| Crystal | Space group | System | Functional | Remark | Result |
|---|---|---|---|---|---|
| HgSnBi2 | - | (11-20) thin film, about 9 Å thick ({110} on the underlying cubic axes), with Mg for the outermost Hg | AM05 | doubtful | near-Fermi-level density of states (DOS, window half-width ≈ 0.2 eV) 0.551 states/eV per atom |
| Pt3Cu | Cmmm | - | LDA | - | near-Fermi-level density of states (DOS, window half-width ≈ 0.2 eV) 0.860 states/eV per atom |
| tetragonal ZrNi2P2 | I4/mmm | - | LDA | - | near-Fermi-level density of states (DOS, window half-width ≈ 0.2 eV) 0.388 states/eV per atom |
| hexagonal Hf3Zr3FeBi2 | P-62m | - | AM05 | - | near-Fermi-level density of states (DOS, window half-width ≈ 0.2 eV) 0.963 states/eV per atom |
| Au3Cu2 | C2/m | (001) surface, 8.9 Å film | GGA-PBEsol | doubtful: the k-mesh, or the interpolation on it, may be too coarse | near-Fermi-level density of states (DOS, window half-width ≈ 0.2 eV) 0.270 states/eV per atom |
| tetragonal LaMgAg | I4/mmm | - | rSCAN | - | near-Fermi-level density of states (DOS, window half-width ≈ 0.2 eV) 0.903 states/eV per atom |
| hexagonal BaCuGa | P-6m2 | - | HSE | - | near-Fermi-level density of states (DOS, window half-width ≈ 0.2 eV) 0.658 states/eV per atom; average Fermi velocity 5.416 10⁵ m/s |
| monoclinic AuAg4CuSn4 | Pm | - | SCAN | - | near-Fermi-level density of states (DOS, window half-width ≈ 0.2 eV) 0.295 states/eV per atom |
| hexagonal ScAgNiGa | P-6m2 | - | LDA | - | near-Fermi-level density of states (DOS, window half-width ≈ 0.2 eV) 0.543 states/eV per atom |
| trigonal In3Ag2Co2Sb3 | P3m1 | -2.4% uniaxial strain along [1-100] | HSEsol+SOC | - | near-Fermi-level density of states (DOS, window half-width ≈ 0.2 eV) 0.356 states/eV per atom; energy difference ΔE with respect to the unstrained lattice 2.324 meV/atom; applied uniaxial stress (σ > 0 for tension) -1.551 GPa |
| tetragonal RuPtNiAl3 | P4mm | - | r2SCAN+rVV10 | - | near-Fermi-level density of states (DOS, window half-width ≈ 0.2 eV) 0.272 states/eV per atom |
| cubic Ba2TiSnSe6 | Fm-3m | - | GGA-PBEsol | doubtful | near-Fermi-level density of states (DOS, window half-width ≈ 0.2 eV) 0.406 states/eV per atom |
| rhombohedral Co2CuAl4 | R-3m | - | vdW-DF | - | near-Fermi-level density of states (DOS, window half-width ≈ 0.2 eV) 0.339 states/eV per atom |
| B2 CoAl | Pm-3m | - | M06-SX | - | near-Fermi-level density of states (DOS, window half-width ≈ 0.2 eV) 0.134 states/eV per atom |
| cubic MgScPdNi | F-43m | - | GGA-PBEsol | - | near-Fermi-level density of states (DOS, window half-width ≈ 0.2 eV) 0.640 states/eV per atom; average Fermi velocity 5.450 10⁵ m/s; G_Hill 34.65 GPa; isotropic Young's modulus in the Voigt–Reuss–Hill (VRH) scheme 94.16 GPa; elastic stiffness coefficient c11 134.8 GPa; elastic stiffness coefficient c12 99.26 GPa |
| monoclinic tungsten diarsenide (WAs2) | C2/m | - | GGA-PBEsol | - | near-Fermi-level density of states (DOS, window half-width ≈ 0.2 eV) 0.389 states/eV per atom |
| trigonal TiSnPtSe6 | P3m1 | +1% uniaxial strain along [1-100] | r2SCAN+rVV10 | - | near-Fermi-level density of states (DOS, window half-width ≈ 0.2 eV) 0.153 states/eV per atom |
| Y3BiTe2 | C2/m | (010) surface, 13.0 Å film | r²SCAN | - | near-Fermi-level density of states (DOS, window half-width ≈ 0.2 eV) 0.626 states/eV per atom |
| SrZrAu2Zn2 | P-3m1 | - | r2SCAN+SOC | - | near-Fermi-level density of states (DOS, window half-width ≈ 0.2 eV) 0.601 states/eV per atom |
| tetragonal Co3Al2 | P4/mmm | +1.5% biaxial strain in the (001) plane, other dimensions held | GGA-PBEsol | - | near-Fermi-level density of states (DOS, window half-width ≈ 0.2 eV) 0.747 states/eV per atom; degree of spin polarisation around EF -29.50 %; largest local spin magnetic moment μ_spin 1.803 μB; magnetocrystalline anisotropy energy (MAE, easy axis positive) -0.012 meV/atom; K_MCA (> 0 for an easy axis) -0.163 MJ/m³; orbital moment m_orb of the most strongly magnetic element 0.027 μB |
| tetragonal Ca3Pd2Au | P4/mmm | (1 1 0) facet, 9.9 Å film | LDA | doubtful | near-Fermi-level density of states (DOS, window half-width ≈ 0.2 eV) 0.328 states/eV per atom |
| tetragonal Fe4CoNi3 | P4mm | - | GGA-PBEsol | doubtful | near-Fermi-level density of states (DOS, window half-width ≈ 0.2 eV) 1.021 states/eV per atom; degree of spin polarisation around EF -41.27 % |
| tetragonal ordered ZrCuGe0.5Si0.5P | P-4m2 | - | GGA-PBEsol | - | near-Fermi-level density of states (DOS, window half-width ≈ 0.2 eV) 0.145 states/eV per atom; G_Hill 97.74 GPa; isotropic Young's modulus in the Voigt–Reuss–Hill (VRH) scheme 240.6 GPa; elastic stiffness coefficient c11 285.6 GPa; elastic stiffness coefficient c12 88.88 GPa; elastic stiffness coefficient c13 93.39 GPa |
| trigonal ZrTiVS6 | P3m1 | - | LDA | - | near-Fermi-level density of states (DOS, window half-width ≈ 0.2 eV) 0.270 states/eV per atom; degree of spin polarisation around EF 55.37 %; largest local spin magnetic moment μ_spin 0.982 μB |
| tetragonal Ta3WMo2 | P4/mmm | (1 0 1) facet, 9.1 Å film | r2SCAN+SOC | - | near-Fermi-level density of states (DOS, window half-width ≈ 0.2 eV) 0.796 states/eV per atom |
| monoclinic TaMo5 | P2/m | -1% uniaxial strain along [100] | GGA-PBEsol | doubtful: it relaxed to a cell whose proportions differ from the given one's by over 8% | near-Fermi-level density of states (DOS, window half-width ≈ 0.2 eV) 0.500 states/eV per atom; energy difference ΔE with respect to the unstrained lattice 1.459 meV/atom; applied uniaxial stress (σ > 0 for tension) -3.075 GPa |
| trigonal MgDy2S3 | P-3m1 | - | r²SCAN | - | near-Fermi-level density of states (DOS, window half-width ≈ 0.2 eV) 1.956 states/eV per atom; degree of spin polarisation around EF -91.50 %; largest local spin magnetic moment μ_spin 4.447 μB |
| trigonal Pt2In3 | P-3m1 | -1.5% uniaxial strain along [0001] | r²SCAN | - | near-Fermi-level density of states (DOS, window half-width ≈ 0.2 eV) 0.222 states/eV per atom; energy difference ΔE with respect to the unstrained lattice 1.721 meV/atom; applied uniaxial stress (σ > 0 for tension) -2.060 GPa |
| LaZn3 | Pmmn | on the lattice of LaAl3 | r2SCAN+SOC | - | near-Fermi-level density of states (DOS, window half-width ≈ 0.2 eV) 0.750 states/eV per atom |
| GaAl2N2As | I-4m2 | - | r²SCAN | - | near-Fermi-level density of states (DOS, window half-width ≈ 0.2 eV) 0.096 states/eV per atom; isotropically averaged Drude plasma energy 1.708 eV; bare in-plane plasma frequency ωp,ab 2.030 eV; c-axis unscreened plasma energy 0.717 eV; direction-averaged ρλ 66.42 10⁻¹⁶ Ω m²; basal-plane resistivity scaling figure of merit (ρ0λ) 46.95 10⁻¹⁶ Ω m² |
| trigonal HfSnSe2Te2 | P-3m1 | - | LDA | - | near-Fermi-level density of states (DOS, window half-width ≈ 0.2 eV) 0.203 states/eV per atom |
| AgIn8 | I4/mmm | (101) surface, 8.2 Å film | HSE03 | doubtful | near-Fermi-level density of states (DOS, window half-width ≈ 0.2 eV) 0.281 states/eV per atom |